Formula	Symmetry	Method	Remark	Magnetic moment [μB per formula unit]
cubic SnCoNi2	F-43m	revPBE	not the ground state	1.52
orthorhombic FeMnCsF6	Imma	r2SCAN	-	0.00
AlGeSe4	I-42m	r2SCAN+rVV10	-	0.00
monoclinic BiClF2	Cm	vdW-DF-cx	-	0.00